compound  space group  system  theory  remark  result  lab value
monoclinic Ir1 S1 Sb1  #14  -  DFT (r2SCAN)  -  density 9.93 g/cm³; signed distance to the hull of all other phases (positive above) 25 meV/atom; cohesive energy Ec 4.77 eV per atom  Ir1 S1 Sb1 (tolovkite, P213): density = 10.5 g/cm³ (calculated from X-ray cell)
monoclinic Co2 Ni1 Pt1 Si4  #6  biaxially strained by -1% in the (001) plane  DFT-PBEsol  -  cell parameter a 5.107 angstrom; lattice constant b 3.300 angstrom; c-axis lattice parameter 5.819 angstrom; density 8.196 g/cm³; mean NN distance 2.275 angstrom; shortest Pt–neighbor distance in the first coordination shell 2.368 angstrom  -
BaAuInSb  Cmcm  -  linear response in PBEsol  -  λe-ph 0.75  -
NbSiAs  P4/nmm  -  SCAN  -  density of states N(E) averaged over approximately EF ± 0.4 eV 0.220 states/eV per atom  -
ScPO4  Cmcm  -  hybrid DFT (HSE06)  -  calculated min. direct gap 5.61 eV  -
zincblende ZnSe  -  uniaxial [001] strain of +1%  GW (G₀W₀@PBE)  -  calculated minimum direct band gap 2.332 eV  unstrained ZnSe (F-43m): band gap = 2.7 eV (bulk)
orthorhombic Na2 O2 Sn1  #61  -  r2SCAN+rVV10 with independent particles and HSE06's gap  -  ε∞ (IPA) 4.28; Abbe's number 6.4; polarization anisotropy of the absorption onset 0.19 eV; photovoltaic efficiency limit for an absorber thickness of 500 nm 3.4 %; α(589 nm) 0.00 per μm  -
tetragonal B1 Ga1 P2  #115  -  DFT (LDA)  doubtful: the gap is so narrow that the bands may be inverted  directionally averaged hole effective mass (harmonic mean) 0.237 m0  -
hexagonal B1 C1 Li1  #194  -  DFT (r2SCAN)  -  density 2.16 g/cm³; signed distance to the hull of all other phases (positive above) 10 meV/atom; cohesive energy Ec 5.57 eV per atom  -
rhombohedral Cl6 Sb1 Sc1  #146  -  r2SCAN+rVV10  -  atomic volume 27.4 Å3/atom  -
cubic ordered Ti0.5Hf0.5O2  #216  biaxially strained by +0.5% in the (001) plane  DFT-PBEsol  -  calculated electronic band gap 4.05 eV  Ti0.5Hf0.5O2 (orthorhombic, Pbcn): optical gap = 3.42 eV (film, as deposited, indirect allowed transition, XPS Hf:Ti 0.48:0.52, optical absorption)
orthorhombic Ge1 O3 Pd1  #51  -  DFT (r2SCAN)  -  high-frequency dielectric constant 4.71  -
monoclinic Ag2 O2 Pb1  #15  -4.5% biaxial (001) strain at constant perpendicular cell length  GLLB-SC  -  calculated electronic band gap 2.41 eV  -
c-BP  -  at 10 GPa  DFT-PBEsol  -  νH 0.169; speed of sound (longitudinal, polycrystalline) 11.77 km s⁻¹; shear sound speed (polycrystalline) 7.431 km s⁻¹; Debye temperature ΘD from the average sound velocity 1096 K  BP (F-43m) at ambient pressure: Poisson's ratio = 0.19; BP (zincblende, F-43m) at ambient pressure: Debye temperature = 1025 K
I-Cu2WS4  I-42m  -  DFT (r2SCAN)  -  ΔEf -0.55 eV per atom  -
monoclinic Ac1 B1 C2 N2  #11  -  DFT-PBEsol  -  density 6.12 g/cm³; density of states at the Fermi level 0.02 per eV per atom  -
trigonal Pt2 Rb1 S3  #164  -  DFT (r2SCAN)  -  calculated electronic band gap 1.50 eV  -
monoclinic As2 Ca1 Mn1  #11  transition: Néel  r2SCAN linear response  -  θCW (linear response) -2766 K  -
ZnGeAsP  P2  -  hybrid DFT (HSE06)  -  calculated electronic band gap 1.17 eV  -
rhombohedral Li1 O6 Ta1 W1  #146  -  hybrid DFT (HSE06)  -  calculated min. direct gap 4.46 eV; calculated energy gap including spin-orbit interaction 4.30 eV  -
monoclinic Mn4 O5 V1  #11  -  r2SCAN+U  -  density 5.41 g/cm³; signed distance to the hull of all other phases (positive above) 32 meV/atom  -
cubic perovskite RbHgF3  -  -  DFT (r2SCAN)  -  density 6.09 g/cm³; cohesive energy Ec 2.93 eV per atom  -
cubic Ba2 O6 Sn1 Zr1  #225  -  rigid-ion Morse (force field)  -  bulk modulus K 166 GPa  -
monoclinic B4 Co1 Fe1 Pt2  #6  -  SevenNet-0 (machine-learned potential)  doubtful: it relaxed to a cell whose proportions differ from the given one's by over 8%  ΔEf -0.27 eV per atom  -